When Ga3AsS3 (space group Cm) is calculated with r2SCAN+SOC, the undoped Seebeck coefficient (900 K) is -372 μV/K.

We ran HSE06+SOC on K2Mg5Sn3 (space group I4/mmm) and found that its undoped Seebeck coefficient (300 K) is 18 μV/K, its undoped Seebeck coefficient (600 K) is -22 μV/K and its undoped Seebeck coefficient (900 K) is -45 μV/K.

When BiCuS (space group P1, no. 1) is calculated with r2SCAN+SOC (remark: The undoped crystal's own electrons and holes change the coefficient by 10 μV/K or more up to 10²¹ per cm³ at 300 K, up to 10²¹ at 600 K and up to 10²¹ at 900 K, and the second set's often at heavier doping and lower temperature too. Those values, of which some even have their sign reversed, hang on the overlap, and on giving electrons and holes the same relaxation time. r2SCAN can close a real gap. HSE06 gives these bands no gap), the undoped Seebeck coefficient (third, 300 K) is 37 μV/K, the undoped Seebeck coefficient (third, 600 K) is 40 μV/K and the undoped Seebeck coefficient (third, 900 K) is 42 μV/K.

When CaLa4Cu6S10 (space group P-1) is calculated with r2SCAN+SOC, the undoped Seebeck coefficient (best conducting, 900 K) is 592 μV/K, the undoped Seebeck coefficient (second, 900 K) is -25 μV/K and the undoped Seebeck coefficient (third, 900 K) is 423 μV/K.